Computed values

r²SCAN predicts that rhombohedral NiCo2La [#160] has a shortest Co–Co distance of 2.36 angstrom, a NN Co–Ni separation of 2.38 angstrom and a NN La–Co separation of 2.77 angstrom.